HSE06+TS (on r²SCAN+rVV10's structures) predicts that SrSnO2 in Pmmn, No. 59 (scheme: MBD-FI, parts: layers) has an exfoliation energy in HSE06+TS of 40.0 meV/Å². HSE06+TS (on r²SCAN+U+rVV10's structures) predicts that MnGe2I6 in P-31m, No. 162 (scheme: MBD-FI, parts: layers) has an exfoliation energy in HSE06+TS of 12.3 meV/Å².